Simulation summary

compound & space group & case & functional & calculated E$_{g}$^dir − E$_{g}$ (with SOC) [eV] \\
\hline
Br6 Cs1 Pb2 Rb1 & I$\bar{4}$2m & gap: HSE06, wavelength: 589, thickness: 500 & HSE06 (with PBE's spin-orbit coupling added) & 0.00 \\